First-principles data

- LaTaRh2Sb2 (space group Pmn21): r2SCAN shifted to the HSE06 gap calculated offset of the absorption onset above the band gap 0.33 eV, threshold energy for direct absorption of 10 per micrometer 1.65 eV, α$_{dir}$(589 nm) 30 per μm, theoretical maximum power conversion efficiency of a 0.5 μm thick solar cell from direct absorption 21.9 %